We ran LDA on AlIn2N4Sc (Cmmm, No. 65) and found that its conduction-band effective mass is 0.25 m0.

When InGa2P3 (I-4m2) is calculated with PBEsol, the conduction-band effective mass is 0.10 m0.

We ran mBJ on wurtzite AlN (under uniaxial strain of +3% in the [11-20] direction, other dimensions fixed) and found that its conduction-band effective mass is 0.33 m0.

We ran LDA on ordered Mg0.5Zn0.5O (R3m, No. 160) and found that its conduction-band effective mass is 0.26 m0.

We ran r2SCAN on Br4K2Pd (P4/mmm, No. 123) (under uniaxial strain of +1% in the [001] direction) and found that its conduction-band effective mass is 0.81 m0.

When CsF3Hg (Pm-3m, No. 221) (using the CsCdF3 cell parameters) is calculated with LDA+SOC, the conduction-band effective mass is 0.32 m0.

When AsGeP (Pmc2_1, No. 26) is calculated with r²SCAN+rVV10, the conduction-band effective mass is 0.50 m0.

We ran LDA on N2SiZn (P3m1, No. 156) and found that its conduction-band effective mass is 0.25 m0.

We ran PBEsol on BaTe3 (P-42_1m, No. 113) (remark: doubtful: the cells may differ in a second way, such as a distortion that only some of them made, so their differences needn't come from the stated change) and found that its conduction-band effective mass is 0.16 m0.

When AlGa2N3 (I-4m2, No. 119) is calculated with PBEsol, the conduction-band effective mass is 0.21 m0.

We ran PBE on zinc-blende InP (under 4 GPa) and found that its conduction-band effective mass is 0.06 m0. Measurements on InP (F-43m) at ambient pressure find an electron mass of 0.077 m_e (at Γ).

We ran r2SCAN on Sc2Pt2SnTe (P-4m2) and found that its conduction-band effective mass is 0.80 m0.

We ran r2SCAN on MoO4Zn (Fd-3m, No. 227) and found that its conduction-band effective mass is 4.21 m0.

We ran revPBE on O3-NaO2Rh (ε_biax = -4.5% in the (0001) plane) and found that its conduction-band effective mass is 0.78 m0.

When Li6MgF8 (Fm-3m) (-1% biaxial strain in the (110) plane) is calculated with PBEsol+D3, the conduction-band effective mass is 0.73 m0.

We ran r²SCAN+rVV10 on BaS3 (P-42_1m, No. 113) and found that its conduction-band effective mass is 0.78 m0.

When AsLi2Na (Fm-3m, No. 225) is calculated with WC, the conduction-band effective mass is 0.29 m0.

When rock-salt FLi (under 6 GPa) is calculated with WC, the conduction-band effective mass is 0.91 m0.

We ran mBJ on HfO6Pb2Ti (P4/mmm, No. 123) (remark: doubtful) and found that its conduction-band effective mass is 1.01 m0.

We ran r²SCAN+rVV10 on ordered InSe0.5S0.5 (P-6m2, No. 187) and found that its conduction-band effective mass is 0.15 m0.

We ran PBE on GdGa2AlO6 (Cm) (on the lattice of InGa2AlO6) and found that its conduction-band effective mass is 0.32 m0.

When rock-salt SrTe (Fm-3m, No. 225) (under biaxial strain of +2.4% in the (110) plane, other dimensions fixed) is calculated with PBE (remark: doubtful), the conduction-band effective mass is 0.37 m0.

When CdI2-type S2Si is calculated with r²SCAN+rVV10, the conduction-band effective mass is 0.39 m0.

We ran PBE on AlO4Ta (Cmc2_1, No. 36) (under uniaxial strain of +3% in the [001] direction, other dimensions fixed) (remark: doubtful) and found that its conduction-band effective mass is 0.67 m0.

When BeCN2 (Pc, No. 7) is calculated with r²SCAN+rVV10, the conduction-band effective mass is 0.52 m0.

We ran RPBE on GaAlN2 (P3m1) (-1.2% biaxial strain in the (0001) plane) and found that its conduction-band effective mass is 0.23 m0.

When rock-salt KCl (Fm-3m) is calculated with LDA, the conduction-band effective mass is 0.41 m0. Experimentally, it has an electron mass of 0.92 m_e (rock salt, polaron mass).

When zinc-blende ZnS (F-43m) (+2% uniaxial strain along [110]) is calculated with PBE+D3, the conduction-band effective mass is 0.18 m0. Experimentally, unstrained ZnS (zincblende, F-43m) has an electron mass of 0.3 m_e (298 K).

We ran mBJ on wurtzite SeZn (P6_3mc, No. 186) and found that its conduction-band effective mass is 0.20 m0. When SeZn (cubic, F-43m) is measured, the electron mass is 0.16 m_e.

When CuTe2I (P21/c) is calculated with r2SCAN, the conduction-band effective mass is 1.08 m0.

When AsB2Sb (R3m, No. 160) (under uniaxial strain of +3% in the [0001] direction) is calculated with PBE+D3, the conduction-band effective mass is 0.31 m0.

When AgCl5Li4 (R-3m, No. 166) is calculated with r²SCAN+rVV10, the conduction-band effective mass is 0.87 m0.